- amorphous SiO2–TiO2 (95 mol% SiO2, 5 mol% TiO2): r2SCAN+rVV10 (remark: a learned potential made the glass; the cells have voids) mass density ρm 2.24 g cm⁻³
- LiAg2PdCl6 (#1): r2SCAN shifted to the HSE06 gap calculated onset energy in excess of the band gap Eg 0.13 eV, optical absorption edge at 10 μm⁻¹ (direct transitions only) 1.88 eV, direct-transition absorption coefficient α(589 nm) 12 per μm, limiting efficiency of a 0.5-micrometre-thick solar cell based on the direct absorption spectrum 25.5 %
- Ac4Ir2S (#166): r2SCAN+rVV10 λ_dip (reflectance) 550 nm, reflectivity at the bottom of the spectral dip 27 %
- PdAuZnAl (#216): r2SCAN meta-GGA N(EF) with SOC 0.27 per eV per atom